DFT (r2SCAN) run on Au6ZnSn2 in Cmmm finished: unit cell volume = 360.4 Å³, number of formula units Z = 2
DFT (r2SCAN) run on tetragonal U2RhC2 in No. 139 finished: unit cell volume (10 atoms) = 152.1 Å³